First-principles data

According to r2SCAN+U, ZnNiHfO4 [Imma] has a magnitude of e²qQ/h at the Ni site of 11.9 MHz, a highest-frequency Ni NQR line of 5.95 MHz, a hafnium electric field gradient (Vzz) of 15.3 ×10²¹ V/m², an EFG asymmetry parameter η at the Hf site of 0.72, a magnitude of e²qQ/h at the Hf site of 1243 MHz and a highest-frequency Hf NQR line of 252 MHz. At the r2SCAN+rVV10 with HSE06 band edges level, hexagonal CdS (101̄0)/CaO (100) shows a VBM of CdS relative to CaO of 0.378 eV and a CBM of CdS relative to CaO of -2.74 eV. At the r2SCAN+rVV10 level, CuYTe₂ [Pnma, No. 62] shows an energy separation between the two highest valence bands of 0.00 eV. At the r2SCAN+rVV10 level, Zn2TeSe [I-42d] shows a phonon free energy at 50 K of 25 meV atom⁻¹, a phonon free energy at 100 K of 20 meV atom⁻¹, a phonon free energy at 200 K of -3 meV atom⁻¹, a phonon free energy at 298 K of -38 meV atom⁻¹, a phonon free energy at 600 K of -187 meV atom⁻¹ and a phonon free energy at 1000 K of -444 meV atom⁻¹. According to r²SCAN, ordered GaAs₀.₅Sb₀.₅ [P3m1, No. 156] (at 2 GPa) has a lowest optical phonon frequency at Γ (imaginary shown as negative) of 38.38 cm-1. At the r²SCAN level, ZnBa₂Ge₂OS₆ [P4̄2₁m, No. 113] shows a shear modulus of 21.4 GPa, an elastic modulus (E) of 55.6 GPa, a Poisson's ratio of 0.30, a density ρ of 3.82 g/cm^3, a bulk modulus under hydrostatic loading of 45.7 GPa and a universal anisotropy of 0.04. In the lab, it shows a density of 3.74 g/cm³ (tetragonal, directly measured density). According to r2SCAN+rVV10, a-Ti₀.₅₇Zr₀.₂₃Pb₀.₂O₁.₈ (remark: a learned potential made the glass) has a harmonic phonon specific heat at 100 K of 0.185 J g⁻¹ K⁻¹, a harmonic phonon specific heat at 150 K of 0.279 J g⁻¹ K⁻¹, a harmonic phonon specific heat at 200 K of 0.353 J g⁻¹ K⁻¹, a harmonic phonon specific heat at 250 K of 0.407 J g⁻¹ K⁻¹, a harmonic phonon specific heat at 300 K of 0.447 J g⁻¹ K⁻¹ and a harmonic phonon specific heat at 400 K of 0.498 J g⁻¹ K⁻¹. At the dielectric-dependent PBE0 level, a GaN channel with a Hf₀.₇Ta₀.₃O₂.₁₅ dielectric (remark: a learned potential made the glass) shows a theoretical Eg,ins of 5.755 eV. According to r²SCAN, Zn₁₁LaGe [C2/m, No. 12] has a Zn–Zn nearest-neighbor distance of 2.50 angstrom, a shortest Zn–Ge bond length of 2.65 angstrom and a shortest La–Zn bond length of 3.20 angstrom. At the r2SCAN+rVV10 level, the (001) surface of Mo2Te3Se [Cmce] shows a surface IP of 5.10 eV. At the r2SCAN+rVV10 with HSE06 band edges level, O-site Cl in C₁₄H₁₁LiO₄ [P1̄, No. 2] (site 2i at 0.34 0.28 0.1, in equilibrium with the phases into which the crystal would decompose) shows an E_form (EF at midgap) of 2.21 eV. According to PBE0, Mg on Al's site next to S on N's site in wurtzite AlN [P63mc] (remark: at or just beyond a band edge in HSE06) has an E(0/-) - E_VBM of 6.09 eV and an E_CBM - E(0/-) of 0.23 eV. According to r²SCAN, Pt₅Ca₂Ge₃ [Ibam, No. 72] has a volume-normalized absorption cross section of a small nanosphere in water (400–700 nm) of 21 μm²/μm³ and a volume-normalized absorption cross section of a small nanosphere in water (700–1350 nm) of 6.1 μm²/μm³. At the r2SCAN-L level, SnAg₄Sc [F4̄3m, No. 216] shows a density of electronic states g(E) within roughly 0.2 eV on either side of the Fermi level of 0.718 states/eV per atom. According to r2SCAN+rVV10, Nb (110) on AlInN₂ (010) [wurtzite (10-10)], fit 4 has a shortest film–substrate distance of 2.00 angstrom and an interfacial dipole energy of 0.628 eV. According to r²SCAN, Ga₂In₂Ba [I4/mmm, No. 139] has a Ga–Ga nearest-neighbor distance of 2.55 angstrom, a shortest In–Ga bond length of 2.85 angstrom and a shortest Ba–Ga bond length of 3.62 angstrom. According to PET-OMAD-S (machine-learned potential), CuLuO₂ [P6₃/mmc, No. 194] has an elastic stiffness constant C44 of 15.79 GPa and a Hill-averaged Poisson ratio of 0.337. At the r²SCAN level, Ag₅IrY₆ [Cmmm, No. 65] shows a plasma frequency of 3.98 eV, a square root of the mean-square Fermi velocity of 4.63 ×10⁵ m/s, a product of resistivity and mean free path of 15.5 ×10⁻¹⁶ Ω m², a smallest intraband plasma frequency of 3.62 eV, an ωp,max of 4.35 eV and a best-axis ρλ of 13.7 ×10⁻¹⁶ Ω m². At the r2SCAN+U shifted to the HSE06 gap level, Fe₃O₂F₄ [Cmmm, No. 65] shows a theoretical optical absorption onset relative to Eg of 1.10 eV, an optical absorption edge at 10 μm⁻¹ (direct transitions only) of 3.66 eV, a direct contribution to the absorption coefficient at 589 nm of 0.0086 per μm and an ideal solar cell efficiency for a 0.5 μm thick absorber with direct absorption only of 5.8 %. According to GGA-PBEsol, AlCo₇ [Fm3̄m, No. 225] (+1.5% biaxial strain in the (001) plane) has an energy relative to the unstrained structure of 3.021 meV atom⁻¹ and a mean in-plane stress (negative in compression) of 2.755 GPa. At the r²SCAN level, NiCo₄ [P2₁/m, No. 11] shows a density ρ of 9.22 g/cm^3, a formation energy ΔEcp relative to the most competing phases of 16 meV atom⁻¹, a cohesive energy (E_coh) of 4.71 eV per atom and a Fermi-level density of states of 0.72 per eV per atom. At the HSE level, AuAgK₂Rb₂P₂ [C2, No. 5] (1 + 1 superlattice) shows a density ρ of 4.235 g/cm^3, an average nearest-neighbor distance of 2.918 angstrom, a lattice parameter a of 7.712 angstrom, a b-axis length of 10.12 angstrom, a c-axis lattice parameter of 6.188 angstrom and a conventional-cell β of 90.45 °. According to GGA-PBEsol, a (112̄0)-oriented Ru₂BaO₆ surface [P3̄1m, No. 162] (5.3 Å film) has a surface IP of 5.05 eV. At the WC level, WNb₂Ge₆ [C222, No. 21] shows a density of electronic states g(E) within roughly 0.4 eV on either side of the Fermi level of 0.357 states/eV per atom. According to r²SCAN, PtZr₂Si₂ [Immm, No. 71] has a shear modulus of 104 GPa, an elastic modulus (E) of 260 GPa, a Poisson's ratio of 0.25, a density ρ of 8.51 g/cm^3, a bulk modulus under hydrostatic loading of 175 GPa and a universal anisotropy of 0.12. At the r²SCAN level, Rh₄SiSb₃ [Pm, No. 6] shows an elastic tensor component C11 of 238 GPa, an elastic tensor component C12 of 148 GPa, an elastic tensor component C13 of 110 GPa, an elastic tensor component C22 of 220 GPa, an elastic tensor component C23 of 113 GPa and an elastic tensor component C33 of 200 GPa. According to r2SCAN+U, CrCa₂O₄ [Pna2₁, No. 33] has an E_above_hull of 42 meV atom⁻¹ and a density ρ of 3.63 g/cm^3. At the r²SCAN level, GaNbTi₂ [P4/mmm, No. 123] shows a maximum ρλ over the transport axes of 13.1 ×10⁻¹⁶ Ω m². At the DFT-LDA level, Ga₂Al₂Co₂Mn [P4mm, No. 99] (1 + 1 superlattice) shows a density of electronic states g(E) within roughly 0.4 eV on either side of the Fermi level of 0.658 states/eV per atom, a spin polarisation in the vicinity of the Fermi level of -32.02 %, a maximum spin magnetic moment on a single atom of 1.323 μ_B, an E_MCA (positive: easy axis, negative: easy plane) of 0.009 meV atom⁻¹, a magnetocrystalline anisotropy energy per unit volume (positive values favor an easy axis) of 0.116 MJ/m³ and an atomic orbital magnetic moment (most magnetic element) of 0.038 μ_B. At the r²SCAN level, Sr2AgZn2 [C2/m] shows an intensity reflection coefficient at 450 nm of 64 %, an intensity reflection coefficient at 550 nm of 69 %, an intensity reflection coefficient at 633 nm of 70 % and an intensity reflection coefficient at 650 nm of 70 %. According to r²SCAN, Hf₂ON₂ [P1, No. 1] has an E_above_hull of 6 meV atom⁻¹, a cohesive energy (E_coh) of 7.49 eV per atom, a density ρ of 10.49 g/cm^3 and a spin-orbit-corrected formation energy per atom of -2.460 eV per atom. According to r²SCAN, MnGa₄CuSe₈ [R3m, No. 160] (on the lattice of CuIn4MnSe8) has a density of electronic states g(E) within roughly 0.4 eV on either side of the Fermi level of 0.203 states/eV per atom, a spin polarisation in the vicinity of the Fermi level of 71.55 % and a maximum spin magnetic moment on a single atom of 4.262 μ_B.